spinel LiTi2O4 by rev-vdW-DF2 -> unit-cell volume (Z = 8) 590.8 Å³
Pd4Sn (P2/m) by HISS (remark: doubtful: it relaxed to a cell whose proportions differ from the given one's by over 8%) -> unit-cell volume (Z = 1) 86.74 Å³
Au3NbTe4 (P-43m) by r²SCAN+SOC -> unit-cell volume (Z = 1) 244.8 Å³
Na2TlSn2Cl7 (Imm2) by r²SCAN+rVV10 -> unit-cell volume (Z = 2) 703.9 Å³
FeO(OH) (P212121) by r²SCAN+U -> unit-cell volume (16 atoms) 218.6 Å³
MgZnO2 (R-3m) by WC -> unit-cell volume (hexagonal axes) 114.5 Å³, number of formula units Z 3
LiMn2Al (Fm-3m) by r²SCAN -> unit-cell volume (Z = 4) 233.6 Å³
Pb2LaNbO6 (I4/m) by r²SCAN -> unit-cell volume (20 atoms) 307.3 Å³